Formula, Symmetry, Functional, Result
Sc5ZrAu4, "P4/mmm, no. 123", r2SCAN, Sc 3d PDOS per atom integrated over occupied states 1.8; occupied Sc 3d band center relative to the Fermi level -2.07 eV; Zr 4d PDOS per atom integrated over occupied states 3.3; occupied Zr 4d band center relative to the Fermi level -0.94 eV; Au 5d PDOS per atom integrated over occupied states 9.6; occupied Au 5d band center relative to the Fermi level -5.21 eV
Ba6Te2Se3S, "C2/m, no. 12", r2SCAN with spin–orbit coupling, spin splitting of the valence band 0.00 meV; spin-splitting parameter α of the valence band 0.00 eV Å; conduction-band spin splitting 0.00 meV; CB spin-splitting coefficient α 0.00 eV Å